Calculated properties

[r²SCAN] CaIr2In7 (I4/mmm): shear modulus = 31.3 GPa, Young's modulus = 82.7 GPa, Poisson ratio = 0.32, density = 8.95 g/cm³, hydrostatic bulk modulus = 77.0 GPa, universal anisotropy index = 0.23
[r2SCAN+rVV10] GeVTe6 (C2/m): shear modulus = 15.7 GPa, Young's modulus = 39.0 GPa, Poisson ratio = 0.24, density = 6.28 g/cm³, hydrostatic bulk modulus = 22.4 GPa, universal anisotropy index = 2.1